SrMg2FeH8 (space group P-3m1) / r2SCAN / V_zz at the Sr nucleus: -3.42 ×10²¹ V/m² / η_Q(Sr): 0.00 / size of the Sr NMR quadrupolar coupling C_Q: 25.3 MHz / highest-frequency Sr NQR line: 4.21 MHz / V_zz at the Mg nucleus: -0.41 ×10²¹ V/m² / η_Q(Mg): 0.00
CdV2O(PO4)2 (space group No. 62) / r2SCAN+U / density of states effective mass for electrons: 8.5 m₀ / conduction band effective density of states N_c at 300 K: 6.2e+20 cm^-3 / separation between the lowest conduction band and the next one of the same spin: 0.00 eV / separation between the spin-up and spin-down conduction band minima: 1.21 eV / hole effective mass: 3.8 m₀ / hole density-of-states effective mass: 2.2 m₀
Cu3ZnTe4 (space group No. 215) / SevenNet-l3i5 (machine-learned potential) / G_Hill: 4.86 GPa / isotropic Young's modulus in the Voigt–Reuss–Hill (VRH) scheme: 13.99 GPa / elastic constant C11: 42.92 GPa / elastic constant C12: 37.31 GPa / elastic constant C44: 7.01 GPa / Poisson's ratio (Voigt–Reuss–Hill average): 0.441
orthorhombic CuS (space group Cmcm) / r2SCAN + spin-orbit coupling (remark: The undoped crystal's own electrons and holes change the coefficient by 10 μV/K or more up to 10²¹ per cm³ at 300 K, up to 10²¹ at 600 K and up to 10²¹ at 900 K, and the second set's often at heavier doping and lower temperature too. Those values hang on the overlap, and on giving electrons and holes the same relaxation time. r2SCAN can close a real gap. HSE06 gives these bands no gap) / thermoelectric power of the undoped crystal parallel to the c axis at 600 K: 17 μV/K / thermoelectric power of the undoped crystal parallel to the c axis at 900 K: 29 μV/K